Li2Ge4O9 (space group Pca21) by HISS => unit cell volume 682.2 Å³, number of atoms in the cell 60
monoclinic Sc₂Cr₂CSi₂ (space group No. 12) by PET-OMat-S (machine-learned potential) => unit cell volume (Z = 2) 199.7 Å³
hexagonal FeGe (space group P6/mmm) by PBEsol => unit cell volume (Z = 3) 83.39 Å³
ScGaHfO5 (space group P2/m) by r2SCAN => unit cell volume (32 atoms) 407.0 Å³
monoclinic Mg₂Ge₂P₃N (space group No. 5) by r2SCAN => unit cell volume 301.1 Å³, number of formula units Z 2
triclinic C₁₅H₁₉NO₄ (space group No. 2) by r2SCAN+rVV10 => unit cell volume (Z = 2) 633.4 Å³, volume per atom 8.120 Å³
Cd2HgSe3 (space group I4/mmm) by SevenNet-l3i5 (machine-learned potential) => unit cell volume (12 atoms) 288.7 Å³, volume per atom 24.05 Å³
rhombohedral Al₄Sb₃As (space group No. 166) by PBEsol => unit cell volume (hexagonal axes) 521.8 Å³, number of formula units Z 3
orthorhombic NaSnVO₄ (space group No. 63) by r2SCAN+rVV10 => unit cell volume (28 atoms) 415.5 Å³
rhombohedral S (elemental sulfur) (space group No. 166) by r2SCAN+D3(BJ) => unit cell volume (hexagonal axes, 6 atoms) 128.7 Å³
orthorhombic V₃PdAu (space group No. 42) by r2SCAN+SOC => unit cell volume 286.3 Å³, number of formula units Z 4
L12 Ni3Ge (space group Pm-3m) by PBEsol => unit cell volume 43.83 Å³, number of formula units Z 1